Calculated properties

With GGA-PBEsol, we obtain for Ca3PtO4 in I4/mmm a unit cell volume (Z = 2) of 213.0 Å³. Calculations on tetragonal Ca₂AsVO₆ in I4/m with GGA-PBE (remark: doubtful: the run may have ended in a false, metastable or unconverged electronic or spin state) yield a unit cell volume of 222.3 Å³ and a number of atoms in the cell of 20. With r2SCAN meta-GGA, we obtain for Pd5Ga2Al in Pbam a unit cell volume of 231.2 Å³ and a number of atoms in the cell of 16. Calculations on orthorhombic Al₇Ir in Pmmm with GGA-PBEsol yield a unit cell volume of 121.7 Å³ and a number of atoms in the cell of 8. Calculations on tetragonal Al₁₂Cu₂LaSr in I4/mmm with r2SCAN meta-GGA yield a unit cell volume of 619.4 Å³ and a number of atoms in the cell of 32. With MACE-MPA-0 (machine-learned potential), we obtain for tetragonal NiUAs₂ in P4/nmm (remark: not the ground state) a unit cell volume (8 atoms) of 144.4 Å³. Calculations on RhPoAt in C2/m with rVV10 yield a unit cell volume of 365.9 Å³, a number of formula units Z of 4 and a volume per atom of 30.49 Å³. With r2SCAN meta-GGA, we obtain for SnTa2O6 in P31m a unit cell volume of 128.9 Å³, a number of formula units Z of 1 and a volume per atom of 14.32 Å³. Calculations on matlockite-type BaBrF in P4/nmm with r2SCAN+rVV10 yield a unit cell volume of 149.6 Å³ and a number of atoms in the cell of 6. With r2SCAN meta-GGA, we obtain for monoclinic Hf₆CN₅ in C2/m a unit cell volume (Z = 2) of 282.0 Å³. With r2SCAN meta-GGA, we obtain for tetragonal AuRb₂Br₇ in I4/mmm a unit cell volume of 732.3 Å³, a number of formula units Z of 2 and a volume per atom of 36.61 Å³. Calculations on tetragonal Al₄RuIr₅Ta₂ in I4/mmm with r2SCAN meta-GGA yield a unit cell volume of 339.7 Å³ and a number of atoms in the cell of 24. Calculations on hexagonal OsMg₂Si in P6₃/mmc with r2SCAN meta-GGA yield a unit cell volume (Z = 2) of 134.2 Å³. With CHGNet 0.3.0 (machine-learned potential), we obtain for orthorhombic Zn₂CdMgO₄ in Amm2 a unit cell volume of 225.4 Å³, a number of formula units Z of 2 and a volume per atom of 14.09 Å³. With r2SCAN meta-GGA, we obtain for orthorhombic AgMgCsS₂ in Cmme a unit cell volume (Z = 4) of 551.8 Å³. With r2SCAN+rVV10+SOC, we obtain for orthorhombic Pb₄SrSe₅ in Immm a unit cell volume of 583.6 Å³ and a number of formula units Z of 2. With r2SCAN meta-GGA, we obtain for hexagonal V₄B₂SnGe in P6̄m2 a unit cell volume (8 atoms) of 104.4 Å³ and a volume per atom of 13.05 Å³. Calculations on beta-potassium carbonate in C2/c with r2SCAN meta-GGA yield a unit cell volume of 372.0 Å³ and a number of formula units Z of 4. Calculations on monoclinic BiMgSbF₈ in Cm with optB86b-vdW yield a unit cell volume (Z = 2) of 309.9 Å³. With PET-OMAD-S (machine-learned potential), we obtain for monoclinic SnGe₄SeTe₄ in Cm a unit cell volume of 524.9 Å³, a number of formula units Z of 2 and a volume per atom of 26.25 Å³. Calculations on tetragonal Ba₂SbH in P4/nmm with PET-MAD-S 1.6 (machine-learned potential) yield a unit cell volume of 257.4 Å³ and a number of formula units Z of 2. With MACE-MPA-0 (machine-learned potential), we obtain for rhombohedral Pd₄Mo in R3̄m a unit cell volume (hexagonal axes, 15 atoms) of 230.4 Å³. With r2SCAN+U, we obtain for orthorhombic Mn₂CaO₄ in Fddd a unit cell volume (56 atoms) of 661.4 Å³. With r2SCAN meta-GGA, we obtain for monoclinic Nb₂ZrPb₃O₉ in Cm a unit cell volume (30 atoms) of 415.3 Å³. With PET-MAD-S 1.6+D3(BJ) (machine-learned potential), we obtain for rhombohedral Zn₃CdSe₃Te in R3m a unit cell volume (hexagonal axes) of 603.6 Å³ and a number of formula units Z of 3. Calculations on orthorhombic ZnMg₂O₃ in Immm with GGA-PBE yield a unit cell volume of 117.5 Å³ and a number of formula units Z of 2. Calculations on rhombohedral Ti₄CaS₈ in R3̄m with r2SCAN meta-GGA yield a unit cell volume (hexagonal axes, Z = 3) of 786.6 Å³. Calculations on CsCl-type rubidium bromide with GGA-PBEsol yield a unit cell volume (Z = 1) of 67.54 Å³. Calculations on hexagonal Na₃TeF in P6₃/mmc with r2SCAN meta-GGA yield a unit cell volume (Z = 2) of 208.0 Å³ and a volume per atom of 20.80 Å³. With PET-OMAD-S (machine-learned potential), we obtain for alpha-PbO2-type germanium dioxide a unit cell volume (12 atoms) of 110.7 Å³ and a volume per atom of 9.223 Å³. Calculations on tetragonal Ir₅RuV₄ in P4/mmm with r2SCAN meta-GGA yield a unit cell volume (10 atoms) of 136.8 Å³. Calculations on trigonal Be₂BO₂N in P3m1 with GGA-PBE yield a unit cell volume of 118.8 Å³ and a number of atoms in the cell of 18.